Computed values

compound, symmetry, method, result
In4AlN2As3, R3m, PBEsol, volume of the unit cell (hexagonal axes) 644.6 Å³; number of atoms in the cell 30
Ag3Ge, No. 59, PBEsol, unit cell volume (8 atoms) 134.1 Å³
Ac3Os, No. 12, r2SCAN, cell volume (16 atoms) 666.6 Å³
CaMgGa, No. 189, r2SCAN, unit cell volume (Z = 3) 218.2 Å³